Simulation summary

Compound; Symmetry; Case; Theory; γ [mJ/(mol K²)]
NbPd2; Immm; uniaxial [100] strain of +3%, laterally clamped; PBEsol+DMFT; 4.551
Te3Ti2; R-3; -; PBEsol+DMFT; 13.440
La3RuZn2; P4/mmm; -; PBEsol+DMFT; 17.310
VW(100) surface; Cmmm; thickness t = 7.7 Å; PBEsol+DMFT; 13.404
Ta3Nb3Zn2; R32; 1 + 1 superlattice; PBEsol+DMFT; 24.112
Ni2SeY2(11-20) surface; R-3m; thickness t = 7.8 Å; PBEsol+DMFT; 7.365
NiSc; Pm-3m; -; PBEsol+DMFT; 3.578
CoMoRh2; I4/mmm; -; PBEsol+DMFT; 25.336
Br4Mo; C2/m; uniaxial [001] strain of +1.6%, laterally clamped; PBEsol+DMFT; 24.715
SeTi; Pnma; -; PBEsol+DMFT; 3.222
FePdSi2Y(100) surface; I-4m2; thickness t = 7.9 Å; PBEsol+DMFT; 14.310
C2HfV2; R-3m; -; PBEsol+DMFT; 6.155